Simulation summary

Mo5Al2C3 (R-3m), on the lattice of Cr5Al2C3 by PBEsol+DMFT => Sommerfeld constant 13.59 mJ/(mol K²)
V2SnWS8 (Pmm2) by PBEsol+DMFT => Sommerfeld constant 39.98 mJ/(mol K²)
MoSi2-type Ti2Pd (I4/mmm) by PBEsol+DMFT => Sommerfeld constant 5.121 mJ/(mol K²)
rutile VO2 (P42/mnm) by PBEsol+DMFT => Sommerfeld constant 20.127 mJ/(mol K²)